Calculated properties

1. LiNbO3-type ZnGeO3 (space group R3c): DFT-PBE unit cell volume (hexagonal axes, Z = 6) 302.5 Å³
2. In2MnFeO6 (space group R3): DFT-PBE (remark: not the ground state) conventional cell volume (hexagonal axes) 341.7 Å³, number of formula units Z 3
3. AgAl (space group R-3m): EAM (force field) (remark: doubtful: it relaxed to a cell whose proportions differ from the given one's by over 8%) conventional cell volume (hexagonal axes, Z = 3) 99.84 Å³
4. rhombohedral ZnSrGe2O6 (space group R-3, rhombohedral): PBEsol+D3 volume of the unit cell (hexagonal axes, 30 atoms) 397.3 Å³, volume per atom 13.24 Å³
5. monoclinic Nb4AsP3 (space group C2, monoclinic): DFT-PBE conventional cell volume 262.8 Å³, number of formula units Z 2, volume per atom 16.42 Å³
6. SrTaNbIr2 (space group I-4m2): DFT-r2SCAN unit cell volume 212.9 Å³, number of formula units Z 2, volume per atom 21.29 Å³
7. Ni2B (space group I4/mcm): DFT-r2SCAN unit-cell volume (12 atoms) 102.2 Å³
8. rutile VO2 (space group P4_2/mnm, tetragonal): DFT-PBEsol (remark: doubtful) unit-cell volume (6 atoms) 57.34 Å³, volume per atom 9.557 Å³
9. monoclinic Al2ZnS4 (space group P2_1, monoclinic): r2SCANh conventional cell volume (Z = 2) 348.2 Å³, volume per atom 24.87 Å³
10. monoclinic Ir2BaSi9 (space group C2/c, monoclinic): DFT-r2SCAN unit cell volume (Z = 4) 833.8 Å³, volume per atom 17.37 Å³
11. C11H11NO4S (space group P-1): r2SCAN+rVV10 volume of the unit cell 528.6 Å³, number of formula units Z 2, volume per atom 9.440 Å³
12. orthorhombic CuLi2O2 (space group Immm, orthorhombic): DFT-r2SCAN cell volume V 96.90 Å³, number of formula units Z 2, volume per atom 9.690 Å³
13. triclinic RbH2S3 (space group P1, triclinic): r2SCAN+rVV10 unit cell volume (Z = 2) 282.0 Å³
14. cubic AgW2Ta (space group Fm-3m, cubic): EAM (force field) volume of the conventional unit cell 270.5 Å³, number of atoms in the cell 16, volume per atom 16.90 Å³
15. orthorhombic TiSiO4 (space group Cmmm, orthorhombic): SCAN unit cell volume (12 atoms) 109.0 Å³
16. pyrite-type SnO2: DFT (LDA) volume of the conventional unit cell 130.9 Å³, number of formula units Z 4, volume per atom 10.91 Å³